{"compound": "Rh₅Sn₃", "space_group": "Cmmm", "method": "DFT-r2SCAN", "elastic constant (C11) [GPa]": 286, "elastic constant (C12) [GPa]": 141, "elastic constant (C13) [GPa]": 161, "elastic constant (C22) [GPa]": 268, "elastic constant (C23) [GPa]": 137, "elastic constant (C33) [GPa]": 303}
{"compound": "CaGa₂Al₄", "space_group": "P4₂/mnm", "method": "DFT-r2SCAN", "elastic constant (C11) [GPa]": 117, "elastic constant (C12) [GPa]": 35.0, "elastic constant (C13) [GPa]": 47.7, "elastic constant (C33) [GPa]": 143, "elastic constant (C44) [GPa]": 36.2, "elastic constant (C66) [GPa]": 45.5}
{"compound": "K₂Zn₄Mn₂Si₄O₁₅", "space_group": "Imm2", "method": "r2SCAN+U", "elastic constant (C11) [GPa]": 156, "elastic constant (C12) [GPa]": 87.8, "elastic constant (C13) [GPa]": 85.6, "elastic constant (C22) [GPa]": 170, "elastic constant (C23) [GPa]": 64.3, "elastic constant (C33) [GPa]": 147}
{"compound": "Ag2TaV2S6", "space_group": "P-1", "method": "DFT-r2SCAN", "elastic constant (C24) [GPa]": 4.9, "elastic constant (C25) [GPa]": -1.6, "elastic constant (C26) [GPa]": 3.5, "elastic constant (C34) [GPa]": 19.0, "elastic constant (C35) [GPa]": -3.4, "elastic constant (C36) [GPa]": 3.1}
{"compound": "CrMoF₆", "space_group": "R3̄", "method": "r2SCAN+U", "elastic constant (C15) [GPa]": -9.7}
{"compound": "Zn₂Se₃O₈", "space_group": "C2/c", "method": "DFT-r2SCAN", "remark": "elastically unstable", "elastic constant (C46) [GPa]": 8.0}
{"compound": "C₁₆H₁₈CuO₁₀", "space_group": "P1̄", "method": "r2SCAN+rVV10", "elastic constant (C24) [GPa]": -16.3, "elastic constant (C25) [GPa]": -4.7, "elastic constant (C26) [GPa]": 11.1, "elastic constant (C34) [GPa]": -17.3, "elastic constant (C35) [GPa]": -6.2, "elastic constant (C36) [GPa]": 8.7}
{"compound": "C₁₀H₂₀Br₂GeS₄", "space_group": "P2/c", "method": "r2SCAN+rVV10", "elastic constant (C44) [GPa]": 3.6, "elastic constant (C55) [GPa]": 7.7, "elastic constant (C66) [GPa]": 4.2, "elastic constant (C15) [GPa]": 0.0, "elastic constant (C25) [GPa]": 0.6, "elastic constant (C35) [GPa]": -2.4}
{"compound": "AgPd(SO4)2", "space_group": "P-1", "method": "DFT-r2SCAN", "elastic constant (C11) [GPa]": 128, "elastic constant (C12) [GPa]": 49.8, "elastic constant (C13) [GPa]": 35.8, "elastic constant (C22) [GPa]": 88.9, "elastic constant (C23) [GPa]": 32.3, "elastic constant (C33) [GPa]": 43.7}
{"compound": "RbSbSe₂", "space_group": "P1̄", "method": "r2SCAN+rVV10", "elastic constant (C44) [GPa]": 7.6, "elastic constant (C55) [GPa]": 9.6, "elastic constant (C66) [GPa]": 9.7, "elastic constant (C14) [GPa]": -0.1, "elastic constant (C15) [GPa]": 1.7, "elastic constant (C16) [GPa]": 2.3}
{"compound": "TmPdGe", "space_group": "Imm2", "method": "DFT-r2SCAN", "elastic constant (C11) [GPa]": 207, "elastic constant (C12) [GPa]": 57.8, "elastic constant (C13) [GPa]": 118, "elastic constant (C22) [GPa]": 160, "elastic constant (C23) [GPa]": 70.6, "elastic constant (C33) [GPa]": 203}
{"compound": "CoZn13", "space_group": "C2/m", "method": "DFT-r2SCAN", "elastic constant (C44) [GPa]": 54.8, "elastic constant (C55) [GPa]": 50.3, "elastic constant (C66) [GPa]": 70.4, "elastic constant (C15) [GPa]": -5.6, "elastic constant (C25) [GPa]": -2.7, "elastic constant (C35) [GPa]": 5.3}
{"compound": "YbAu", "space_group": "Pnma", "method": "DFT-r2SCAN", "elastic constant (C11) [GPa]": 80.4, "elastic constant (C12) [GPa]": 60.7, "elastic constant (C13) [GPa]": 45.2, "elastic constant (C22) [GPa]": 104, "elastic constant (C23) [GPa]": 59.8, "elastic constant (C33) [GPa]": 104}
{"compound": "SrMnGe₂", "space_group": "P2₁/m", "method": "DFT-r2SCAN", "elastic constant (C44) [GPa]": 42.1, "elastic constant (C55) [GPa]": 27.4, "elastic constant (C66) [GPa]": 21.0, "elastic constant (C15) [GPa]": -8.5, "elastic constant (C25) [GPa]": 15.4, "elastic constant (C35) [GPa]": -1.1}
{"compound": "Cu₂V₃(P₅TeO₂₀)(PO₄)", "space_group": "P1", "method": "r2SCAN+U", "elastic constant (C24) [GPa]": 4.7, "elastic constant (C25) [GPa]": 24.3, "elastic constant (C26) [GPa]": 1.2, "elastic constant (C34) [GPa]": -1.4, "elastic constant (C35) [GPa]": 31.2, "elastic constant (C36) [GPa]": 1.0}
{"compound": "clinopyroxene CaNiGe₂O₆", "method": "r2SCAN+U", "elastic constant (C11) [GPa]": 215, "elastic constant (C12) [GPa]": 79.7, "elastic constant (C13) [GPa]": 78.8, "elastic constant (C22) [GPa]": 155, "elastic constant (C23) [GPa]": 71.6, "elastic constant (C33) [GPa]": 224}
{"compound": "Sc₆As₅Te", "space_group": "C2/m", "method": "DFT-r2SCAN", "elastic constant (C11) [GPa]": 163, "elastic constant (C12) [GPa]": 44.1, "elastic constant (C13) [GPa]": 55.4, "elastic constant (C22) [GPa]": 164, "elastic constant (C23) [GPa]": 55.4, "elastic constant (C33) [GPa]": 153}
{"compound": "YInGa₂S₆", "space_group": "C2/c", "method": "DFT-r2SCAN", "elastic constant (C11) [GPa]": 101, "elastic constant (C12) [GPa]": 47.6, "elastic constant (C13) [GPa]": 48.6, "elastic constant (C22) [GPa]": 94.3, "elastic constant (C23) [GPa]": 55.1, "elastic constant (C33) [GPa]": 115}
{"compound": "Sr₂NiHfS₅", "space_group": "Cmc2₁", "method": "DFT-r2SCAN", "elastic constant (C11) [GPa]": 134, "elastic constant (C12) [GPa]": 30.3, "elastic constant (C13) [GPa]": 30.5, "elastic constant (C22) [GPa]": 75.1, "elastic constant (C23) [GPa]": 38.6, "elastic constant (C33) [GPa]": 67.8}
{"compound": "K₃Si(NO₃)F₆", "space_group": "P6₃/mmc", "method": "DFT-r2SCAN", "elastic constant (C11) [GPa]": 54.1, "elastic constant (C12) [GPa]": 21.3, "elastic constant (C13) [GPa]": 10.1, "elastic constant (C33) [GPa]": 46.5, "elastic constant (C44) [GPa]": 9.9}
{"compound": "Zr₄FeCu₃", "space_group": "P4/mmm", "method": "DFT-r2SCAN", "elastic constant (C11) [GPa]": 178, "elastic constant (C12) [GPa]": 91.1, "elastic constant (C13) [GPa]": 98.9, "elastic constant (C33) [GPa]": 169, "elastic constant (C44) [GPa]": 35.5, "elastic constant (C66) [GPa]": 35.9}
{"compound": "CaCrAl₁₁", "space_group": "C2/m", "method": "DFT-r2SCAN", "elastic constant (C46) [GPa]": -6.5}
{"compound": "AgCd2AlS4", "space_group": "I-42m", "method": "DFT-r2SCAN", "elastic constant (C11) [GPa]": 81.6, "elastic constant (C12) [GPa]": 57.2, "elastic constant (C13) [GPa]": 57.2, "elastic constant (C33) [GPa]": 75.0, "elastic constant (C44) [GPa]": 26.4, "elastic constant (C66) [GPa]": 28.0}
{"compound": "CaCuScTeS₂", "space_group": "Cmcm", "method": "DFT-r2SCAN", "remark": "elastically unstable", "elastic constant (C11) [GPa]": 146, "elastic constant (C12) [GPa]": 31.1, "elastic constant (C13) [GPa]": 14.2, "elastic constant (C22) [GPa]": 75.7, "elastic constant (C23) [GPa]": 20.5, "elastic constant (C33) [GPa]": 94.9}